amorphous SiO2/largely crystalline HfO2 with an oxide layer of 75% Al and 25% Pb by r2SCAN with HSE06's opening (remark: a learned potential made the glass) -> theoretical slab Eg 4.760 eV
a-SiO2/largely crystalline HfO2 stack with a dipole layer of 50% Lu/50% Y oxide by r2SCAN with HSE06's opening (remark: a learned potential made the glass) -> theoretical slab Eg 4.936 eV